At the PET-OMAD-S (machine-learned potential) level, AgIr₃ (Pm-3m, cubic) shows a volume of the unit cell of 58.45 Å³ and a number of formula units Z of 1. According to PBE, TiRu2Ga (P4/mmm) has a volume of the unit cell (Z = 1) of 56.66 Å³. According to rVV10, AuTe₂Br (P1, triclinic) has a volume of the unit cell (Z = 1) of 124.9 Å³. At the PBEsol level, Ta₂Ni₉Be (P-3m1, trigonal) shows a volume of the unit cell (12 atoms) of 134.8 Å³ and a volume per atom of 11.23 Å³. At the r²SCAN level, HfTiN₂ (P6₃/mmc, hexagonal) shows a volume of the unit cell of 85.52 Å³ and a number of formula units Z of 2. At the optB88-vdW level, LiAuH₂ (R-3m, rhombohedral) shows a volume of the unit cell (hexagonal axes, 12 atoms) of 128.1 Å³. At the PET-MAD-S 1.6 (machine-learned potential) level, FrLi₃S₂ (P-3m1, trigonal) shows a volume of the unit cell of 200.1 Å³, a number of formula units Z of 1 and a volume per atom of 33.35 Å³. According to PBEsol, Zr₂AuAg (I4/mmm, tetragonal) has a volume of the unit cell (8 atoms) of 150.9 Å³. At the r2SCAN+rVV10 level, Cu₅InTe₄ (P1, triclinic) shows a volume of the unit cell (Z = 8) of 1859 Å³. At the r2SCAN+rVV10 level, silicon diiodide (P-3m1, trigonal) shows a volume of the unit cell (Z = 1) of 102.2 Å³. At the r2SCAN-L level, CsSbSe2 (P21/c) shows a volume of the unit cell (16 atoms) of 587.8 Å³ and a volume per atom of 36.74 Å³. At the PBEsol level, BeZn₃S₂Se₂ (Cmm2, orthorhombic) shows a volume of the unit cell (Z = 2) of 309.1 Å³. At the r²SCAN level, PbMg2S2Se (Cmc21) shows a volume of the unit cell (Z = 4) of 648.6 Å³ and a volume per atom of 27.02 Å³. According to HISS, tetragonal zircon bismuth vanadium tetraoxide has a volume of the unit cell (Z = 4) of 337.5 Å³. According to SevenNet-l3i5 (machine-learned potential), SmIrPt (Imma, orthorhombic) has a volume of the unit cell of 228.7 Å³, a number of formula units Z of 4 and a volume per atom of 19.06 Å³. At the r2SCAN+rVV10 level, LaHI₂ (R3m, rhombohedral) shows a volume of the unit cell (hexagonal axes, Z = 3) of 359.5 Å³. At the r²SCAN level, Pb₅SSe₄ (I4/m, tetragonal) shows a volume of the unit cell of 578.2 Å³, a number of atoms in the cell of 20 and a volume per atom of 28.91 Å³. At the PET-MAD-S 1.6 (machine-learned potential) level, Li₂MgGeTe₄ (I-4, tetragonal) shows a volume of the unit cell of 499.7 Å³, a number of atoms in the cell of 16 and a volume per atom of 31.23 Å³. According to PET-OMat-S (machine-learned potential), YScAlN3 (P3m1) has a volume of the unit cell of 69.21 Å³, a number of formula units Z of 1 and a volume per atom of 11.53 Å³. At the PBE level, ScInAl₂N₄ (Pm, monoclinic) shows a volume of the unit cell of 101.9 Å³ and a number of atoms in the cell of 8. At the PET-OMAD-S (machine-learned potential) level, Pd₂ZrSi₂ (I4/mmm, tetragonal) shows a volume of the unit cell of 154.7 Å³ and a number of formula units Z of 2. According to r²SCAN, Zr₃VCo₂ (Fmm2, orthorhombic) has a volume of the unit cell (Z = 4) of 400.5 Å³. At the EAM (force field) level, ZrTiAu (I4mm, tetragonal) (remark: doubtful: it relaxed to a cell whose proportions differ from the given one's by over 8%) shows a volume of the unit cell of 120.4 Å³ and a number of formula units Z of 2. At the PBEsol level, CsClF (I4/mmm, tetragonal) shows a volume of the unit cell of 334.2 Å³ and a number of formula units Z of 4.